DFT results

Within DFT (r2SCAN), Sm₃BeCrS₇ in #173 (T/K = 600) is found to have a grain-interior phonon thermal conductivity parallel to a at 100 nm grain size of 0.82 W/m·K, an intragranular κ_lat along the b axis (grain size 100 nm) of 0.82 W/m·K and an intragrain lattice thermal conductivity along c for a grain size of 100 nm of 1.6 W/m·K.

Within r²SCAN+U, Sr₄NiO₆ in #167 (T/K = 300) is found to have a grain-interior phonon thermal conductivity parallel to a at 100 nm grain size of 2.9 W/m·K, an intragranular κ_lat along the b axis (grain size 100 nm) of 2.9 W/m·K and an intragrain lattice thermal conductivity along c for a grain size of 100 nm of 3.7 W/m·K.

Within r²SCAN+rVV10, ThTe₂I₂ in #12 (T/K = 300) is found to have a grain-interior phonon thermal conductivity parallel to a at 100 nm grain size of 0.65 W/m·K, an intragranular κ_lat along the b axis (grain size 100 nm) of 0.86 W/m·K and an intragrain lattice thermal conductivity along c for a grain size of 100 nm of 0.36 W/m·K.

Li₅NbO₅ in #15 (T/K = 300) was studied in DFT (r2SCAN), where its grain-interior phonon thermal conductivity parallel to a at 100 nm grain size equals 3.2 W/m·K, its intragranular κ_lat along the b axis (grain size 100 nm) equals 3.0 W/m·K and its intragrain lattice thermal conductivity along c for a grain size of 100 nm equals 2.9 W/m·K.

Within r²SCAN+rVV10, K₂S₃ in #36 (T/K = 300) is found to have a grain-interior phonon thermal conductivity parallel to a at 100 nm grain size of 1.1 W/m·K, an intragranular κ_lat along the b axis (grain size 100 nm) of 1.1 W/m·K and an intragrain lattice thermal conductivity along c for a grain size of 100 nm of 0.87 W/m·K.

Sr₂CaPtO₆ in #14 (T/K = 600) was studied in DFT (r2SCAN), where its grain-interior phonon thermal conductivity parallel to a at 100 nm grain size equals 1.2 W/m·K, its intragranular κ_lat along the b axis (grain size 100 nm) equals 1.2 W/m·K and its intragrain lattice thermal conductivity along c for a grain size of 100 nm equals 1.3 W/m·K.

Within DFT (r2SCAN), Mg₂ScTaO₆ in #146 (T/K = 300) is found to have a grain-interior phonon thermal conductivity parallel to a at 100 nm grain size of 4.8 W/m·K, an intragranular κ_lat along the b axis (grain size 100 nm) of 4.8 W/m·K and an intragrain lattice thermal conductivity along c for a grain size of 100 nm of 4.7 W/m·K.

LaVO4 in P21/c (at 600 K) was studied in DFT (r2SCAN), where its grain-interior phonon thermal conductivity parallel to a at 100 nm grain size equals 1.6 W/m·K, its intragranular κ_lat along the b axis (grain size 100 nm) equals 1.3 W/m·K and its intragrain lattice thermal conductivity along c for a grain size of 100 nm equals 1.4 W/m·K.

FePdPt2O6 in Cmmm (at 300 K) was studied in r²SCAN+U, where its grain-interior phonon thermal conductivity parallel to a at 100 nm grain size equals 12 W/m·K, its intragranular κ_lat along the b axis (grain size 100 nm) equals 10 W/m·K and its intragrain lattice thermal conductivity along c for a grain size of 100 nm equals 23 W/m·K.

Within DFT (r2SCAN), Cu₂ZnGeSe₂S₂ in #31 (T/K = 300) is found to have a grain-interior phonon thermal conductivity parallel to a at 100 nm grain size of 2.7 W/m·K, an intragranular κ_lat along the b axis (grain size 100 nm) of 2.1 W/m·K and an intragrain lattice thermal conductivity along c for a grain size of 100 nm of 2.7 W/m·K.

BaMn(AsO₄)₂ in #12 (T/K = 600) was studied in r²SCAN+U, where its grain-interior phonon thermal conductivity parallel to a at 100 nm grain size equals 1.2 W/m·K, its intragranular κ_lat along the b axis (grain size 100 nm) equals 2.0 W/m·K and its intragrain lattice thermal conductivity along c for a grain size of 100 nm equals 0.86 W/m·K.

KNb₃O₈ in #63 (T/K = 600) was studied in DFT (r2SCAN), where its grain-interior phonon thermal conductivity parallel to a at 100 nm grain size equals 2.8 W/m·K, its intragranular κ_lat along the b axis (grain size 100 nm) equals 0.72 W/m·K and its intragrain lattice thermal conductivity along c for a grain size of 100 nm equals 1.4 W/m·K.

Within r²SCAN+U, BaNiNpO6 in C2 (at 600 K) is found to have a grain-interior phonon thermal conductivity parallel to a at 100 nm grain size of 1.5 W/m·K, an intragranular κ_lat along the b axis (grain size 100 nm) of 1.6 W/m·K and an intragrain lattice thermal conductivity along c for a grain size of 100 nm of 1.1 W/m·K.

Ca₂MgPtO₆ in #14 (T/K = 300) was studied in DFT (r2SCAN), where its grain-interior phonon thermal conductivity parallel to a at 100 nm grain size equals 3.6 W/m·K, its intragranular κ_lat along the b axis (grain size 100 nm) equals 3.6 W/m·K and its intragrain lattice thermal conductivity along c for a grain size of 100 nm equals 4.0 W/m·K.

CaZn3O4 in Cm (at 300 K) was studied in DFT (r2SCAN), where its grain-interior phonon thermal conductivity parallel to a at 100 nm grain size equals 7.0 W/m·K, its intragranular κ_lat along the b axis (grain size 100 nm) equals 9.3 W/m·K and its intragrain lattice thermal conductivity along c for a grain size of 100 nm equals 5.5 W/m·K.

Ca₂PN₃ in #64 (T/K = 600) was studied in DFT (r2SCAN), where its grain-interior phonon thermal conductivity parallel to a at 100 nm grain size equals 4.2 W/m·K, its intragranular κ_lat along the b axis (grain size 100 nm) equals 2.6 W/m·K and its intragrain lattice thermal conductivity along c for a grain size of 100 nm equals 3.1 W/m·K.

Within DFT (r2SCAN), defect chalcopyrite CoGa₂S₄ (T/K = 300) is found to have a grain-interior phonon thermal conductivity parallel to a at 100 nm grain size of 6.6 W/m·K, an intragranular κ_lat along the b axis (grain size 100 nm) of 6.6 W/m·K and an intragrain lattice thermal conductivity along c for a grain size of 100 nm of 8.3 W/m·K.

Ca₂MgBi₂ in #36 (T/K = 300) was studied in r²SCAN+rVV10, where its grain-interior phonon thermal conductivity parallel to a at 100 nm grain size equals 1.1 W/m·K, its intragranular κ_lat along the b axis (grain size 100 nm) equals 0.72 W/m·K and its intragrain lattice thermal conductivity along c for a grain size of 100 nm equals 0.70 W/m·K.

Tl₂SnO₃ in #62 (T/K = 300) was studied in DFT (r2SCAN), where its grain-interior phonon thermal conductivity parallel to a at 100 nm grain size equals 0.64 W/m·K, its intragranular κ_lat along the b axis (grain size 100 nm) equals 3.0 W/m·K and its intragrain lattice thermal conductivity along c for a grain size of 100 nm equals 0.40 W/m·K.

BaSn₂S₃ in #11 (T/K = 300) was studied in r²SCAN+rVV10, where its grain-interior phonon thermal conductivity parallel to a at 100 nm grain size equals 0.75 W/m·K, its intragranular κ_lat along the b axis (grain size 100 nm) equals 0.75 W/m·K and its intragrain lattice thermal conductivity along c for a grain size of 100 nm equals 0.68 W/m·K.

Within DFT (r2SCAN), KBO₂ in #167 (T/K = 300) is found to have a grain-interior phonon thermal conductivity parallel to a at 100 nm grain size of 1.1 W/m·K and an intragranular κ_lat along the b axis (grain size 100 nm) of 1.1 W/m·K.

YbI2 in P-3m1 (at 300 K) was studied in r²SCAN+rVV10, where its grain-interior phonon thermal conductivity parallel to a at 100 nm grain size equals 1.9 W/m·K, its intragranular κ_lat along the b axis (grain size 100 nm) equals 1.9 W/m·K and its intragrain lattice thermal conductivity along c for a grain size of 100 nm equals 0.41 W/m·K.

SrMgP₂O₇ in #14 (T/K = 300) was studied in DFT (r2SCAN), where its grain-interior phonon thermal conductivity parallel to a at 100 nm grain size equals 2.0 W/m·K, its intragranular κ_lat along the b axis (grain size 100 nm) equals 2.0 W/m·K and its intragrain lattice thermal conductivity along c for a grain size of 100 nm equals 1.7 W/m·K.

Within DFT (r2SCAN), CuMnSbS₄ in #74 (T/K = 600) (remark: metallic, and in good metals electrons carry most of the heat; the lattice part leaves out scattering by electrons, so may be too high) is found to have a grain-interior phonon thermal conductivity parallel to a at 100 nm grain size of 1.3 W/m·K, an intragranular κ_lat along the b axis (grain size 100 nm) of 1.6 W/m·K and an intragrain lattice thermal conductivity along c for a grain size of 100 nm of 1.3 W/m·K.